DFT results

crystal  symmetry  system  theory  remark  result
strontium hydrogen selenite  P-1, #2  -  r2SCAN+SOC  -  valence spin splitting 0.00 meV; valence spin splitting coefficient α 0.00 eV Å; conduction spin splitting 0.00 meV; conduction spin splitting coefficient α 0.00 eV Å
RuSeTe  P21/c, #14  Bi_Te defect, 1 of 8 replaced  DFT (LDA)  doubtful: it includes the strain energy of another functional's geometry  substitution energy 0.94 eV
ZrTi2Nb6 intermetallic  Fmmm, #69  -  DFT (r2SCAN)  -  density 7.479 g/cm³; mean distance to the nearest neighbour 2.786 Å; lattice constant a 4.695 Å; lattice constant b 9.915 Å; lattice constant c 14.20 Å; mean distance from Ti to its 14 nearest neighbours 3.077 Å
LaPt2Ga3 intermetallic  Cmcm, #63  -  DFT (r2SCAN)  -  field gradient Vzz (La) -9.23 ×10²¹ V/m²; quadrupole coupling size (La) 46.0 MHz; highest NQR line (La) 9.84 MHz
C12H8N2O9P2VZn2  P-1, #2  -  r2SCAN+rVV10  -  effective density of valence states at 300 K 1.3e+21 per cm³; distance to the next valence band of its spin 0.00 eV; distance to the valence top of the other spin 1.44 eV
NaLi6La4V8O24  Pmm2, #25  -  DFT (r2SCAN)  -  density 5.08 g/cm³; energy above competing phases 89 meV/atom; cohesive energy 5.88 eV/atom; states at Fermi level 0.10 per eV per atom
titanium iridium sulfide Ti3IrS8  R-3m, #166  -  r2SCAN+rVV10  -  layer thickness between outermost nuclei 2.89 Å; layer strain when freed 0.0 %; layer spacing in the crystal 6.00 Å; shortest contact between layers 3.65 Å
cesium rubidium aluminum silicide CsRb2Al3Si14  R-3, #148  -  LAK  -  density 2.89 g/cm³; energy above competing phases 10 meV/atom